{"compound": "MnGa4", "space_group": "Im-3m", "system": "+3% shear strain between [110] and [001]", "method": "SevenNet-l3i5 (machine-learned potential)", "remark": "not the ground state", "energy relative to the unstrained cell [meV/atom]": 2.203, "shear stress [GPa]": 1.337}
{"compound": "GeAs2Te4", "space_group": "R-3m", "system": "-3.6% uniaxial strain along [1-100], other dimensions held", "method": "rVV10", "energy relative to the unstrained cell [meV/atom]": 11.29, "uniaxial stress, positive in tension [GPa]": -3.567}
{"compound": "orthorhombic O2Se", "space_group": "Pmc21", "system": "+1.5% equibiaxial strain in (100)", "method": "MACE-MPA-0+D3(BJ) (machine-learned potential)", "energy relative to the unstrained cell [meV/atom]": 0.926, "mean in-plane stress, positive in tension [GPa]": 0.637}
{"compound": "Ta4W", "space_group": "R-3m", "system": "-4.5% uniaxial strain along [11-20], other dimensions held", "method": "EAM (force field)", "energy relative to the unstrained cell [meV/atom]": 39.43, "uniaxial stress, positive in tension [GPa]": -16.63}
{"compound": "Zn5Se3STe", "space_group": "Cm", "system": "+1% biaxial strain in the (001) plane", "method": "CHGNet 0.3.0 (machine-learned potential)", "energy relative to the unstrained cell [meV/atom]": 0.645, "mean in-plane stress, positive in tension [GPa]": 0.436}
{"compound": "KSnH", "space_group": "Ama2", "system": "-2% biaxial strain in the (001) plane", "method": "r²SCAN", "energy relative to the unstrained cell [meV/atom]": 2.710, "mean in-plane stress, positive in tension [GPa]": -0.792}
{"compound": "wurtzite OZn", "space_group": "P63mc", "system": "+1.6% equibiaxial strain in (11-20)", "method": "Tersoff (force field)", "energy relative to the unstrained cell [meV/atom]": 4.795, "mean in-plane stress, positive in tension [GPa]": 4.216}
{"compound": "tetragonal GaNi9Sc2", "space_group": "P4/mmm", "system": "+2.4% equibiaxial strain in (001)", "method": "MACE-MPA-0 (machine-learned potential)", "energy relative to the unstrained cell [meV/atom]": 7.781, "mean in-plane stress, positive in tension [GPa]": 3.997}
{"compound": "V3W5", "space_group": "Im-3m", "system": "-1.2% uniaxial strain along [111]", "method": "MACE-MPA-0 (machine-learned potential)", "energy relative to the unstrained cell [meV/atom]": 1.510, "uniaxial stress, positive in tension [GPa]": -2.695}
{"compound": "rhombohedral CdGd3O", "space_group": "R-3m", "system": "[0001] axis strained uniaxially by -3%", "method": "CHGNet 0.3.0 (machine-learned potential)", "energy relative to the unstrained cell [meV/atom]": 3.696, "uniaxial stress, positive in tension [GPa]": -1.649}
{"compound": "trigonal AlB2N3", "space_group": "P3m1", "system": "+1% equibiaxial strain in (11-20)", "method": "r²SCAN", "energy relative to the unstrained cell [meV/atom]": 3.065, "mean in-plane stress, positive in tension [GPa]": 6.945}
{"compound": "trigonal BiCaI6K", "space_group": "P312", "system": "+0.8% equibiaxial strain in (0001)", "method": "r²SCAN", "energy relative to the unstrained cell [meV/atom]": 0.431, "mean in-plane stress, positive in tension [GPa]": 0.186}
{"compound": "triclinic AlCCl4CuO", "space_group": "P-1", "system": "[100] axis strained uniaxially by +1%", "method": "PET-OMat-S+D3(BJ) (machine-learned potential)", "energy relative to the unstrained cell [meV/atom]": 0.008, "uniaxial stress, positive in tension [GPa]": 0.020}